{"formula": "intermetallic Hf3Ni", "sg": "Cmcm", "xc": "DFT (r2SCAN)", "spectral extent of optical hyperbolicity [eV]": 0.00, "avg. Im ε_inter for λ from 800 to 2500 nm": 45}
{"formula": "Fe5Si3O12", "sg": "Cc", "xc": "r²SCAN+U and HSE06", "static relative permittivity": 18.2}
{"formula": "Pt2B", "sg": "P63/mmc", "xc": "AM05", "formation energy per atom [eV/atom]": -0.23}
{"formula": "zinc-blende Si0.5Ge0.5", "sg": "F-43m", "case": "vacancy–H defect pair (Va_Ge–H_i), ordered alloy", "xc": "hybrid DFT (HSE06)", "remark": "v_Ge–H_i(0) can rearrange into a lower defect", "total magnetisation (charge state 0) [μ_B]": 1}